Within r²SCAN+rVV10, SnBi2AgTlS5 in R3m is found to have a unit cell volume (hexagonal axes) of 731.7 Å³ and a number of atoms in the cell of 30.
HgK4As2 in R-3m was studied in PET-MAD-S 1.6 (machine-learned potential), where its unit cell volume (hexagonal axes, 21 atoms) equals 800.4 Å³ and its volume per atom equals 38.11 Å³.
β-PdCu was studied in PBEsol, where its unit cell volume (Z = 1) equals 25.97 Å³.
Ga2KRbO4 in Pbca was studied in r²SCAN+rVV10, where its unit cell volume equals 990.7 Å³, its number of formula units Z equals 8 and its volume per atom equals 15.48 Å³.
Au3Cu2V in P4/mmm was studied in r2SCAN, where its unit cell volume (Z = 1) equals 90.36 Å³.
Within MACE-MPA-0 (machine-learned potential), W6AlSiC4 in P-6m2 is found to have a unit cell volume (Z = 1) of 144.0 Å³.
Within r2SCAN, TiHf2O6 in C2/c is found to have a unit cell volume (Z = 4) of 408.6 Å³ and a volume per atom of 11.35 Å³.
Within MACE-MPA-0 (machine-learned potential), TiNb3 in Fm-3m is found to have a unit cell volume of 288.1 Å³ and a number of formula units Z of 4.
Within r²SCAN+rVV10, Ca3Al4Cd2 in P-62m is found to have a unit cell volume (9 atoms) of 208.7 Å³.
Within r²SCAN+U, MoTiNiO6 in P4_2nm is found to have a unit cell volume (18 atoms) of 191.2 Å³.
Within PBEsol, hexagonal LaCl3 in P6_3/m is found to have a unit cell volume of 206.0 Å³, a number of atoms in the cell of 8 and a volume per atom of 25.75 Å³.
Within r2SCAN, Ge in I4/mmm is found to have a unit cell volume (8 atoms) of 193.6 Å³.
ScCoCu in Imma was studied in r2SCAN, where its unit cell volume (Z = 4) equals 170.3 Å³.
AlNi4La in P-6m2 was studied in r2SCAN, where its unit cell volume (Z = 1) equals 88.38 Å³ and its volume per atom equals 14.73 Å³.
Within PET-OMATPES (a learned potential that was trained on r²SCAN), at its own relaxed structure and not DFT's, cotunnite-type CaH2 in Pnma is found to have a unit cell volume of 142.2 Å³ and a number of formula units Z of 4.
TaHfF6 in Fm-3m was studied in r2SCAN (remark: doubtful: a missing or small moment may come from starting with too little spin, or none), where its unit cell volume (32 atoms) equals 563.6 Å³ and its volume per atom equals 17.61 Å³.
Within r2SCAN, FeMnGe in Pmmn is found to have a unit cell volume of 80.23 Å³ and a number of atoms in the cell of 6.
Within r²SCAN+U, NpRb4F10 in I4/m is found to have a unit cell volume (Z = 2) of 601.8 Å³ and a volume per atom of 20.06 Å³.
Within PBEsol, Cu2Ru3Ir in P-3m1 is found to have a unit cell volume of 156.7 Å³ and a number of atoms in the cell of 12.
AlGaZnSe3Te in P1 was studied in PBEsol, where its unit cell volume equals 176.1 Å³ and its number of formula units Z equals 1.
monoclinic GaAlO3 in C2/m was studied in PBEsol, where its unit cell volume (Z = 4) equals 201.6 Å³.
Na2BO3H in Pnma was studied in r2SCAN, where its unit cell volume (28 atoms) equals 291.8 Å³.
Within PBEsol, AgTa2O6 in P-1 is found to have a unit cell volume (9 atoms) of 118.7 Å³ and a volume per atom of 13.19 Å³.
Within MACE-MPA-0 (machine-learned potential), FeSi-type RuSi is found to have a unit cell volume of 105.3 Å³ and a number of atoms in the cell of 8.
AlCuSiO4 in I-4 was studied in r2SCAN, where its unit cell volume (14 atoms) equals 167.2 Å³ and its volume per atom equals 11.94 Å³.
Within PET-OMat-S (machine-learned potential), VMgAsO6 in Cm is found to have a unit cell volume (Z = 2) of 238.1 Å³.
Within PET-OMat-S (machine-learned potential), tetragonal CaSi2 is found to have a unit cell volume of 251.7 Å³, a number of formula units Z of 4 and a volume per atom of 20.97 Å³.
TeS in P6_3mc was studied in PBEsol, where its unit cell volume equals 154.0 Å³, its number of atoms in the cell equals 4 and its volume per atom equals 38.49 Å³.
Within MS1, SnCu2BeTe4 in I-42m is found to have a unit cell volume (Z = 2) of 426.4 Å³ and a volume per atom of 26.65 Å³.
V3AlO6 in R-3 was studied in r2SCAN, where its unit cell volume (hexagonal axes) equals 592.2 Å³ and its number of atoms in the cell equals 60.
Within PET-OMAD-S (machine-learned potential), NbO-type WN is found to have a unit cell volume (6 atoms) of 68.48 Å³.
MgZn2-type Mn2Hf was studied in r²SCAN+D3, where its unit cell volume (Z = 4) equals 186.6 Å³.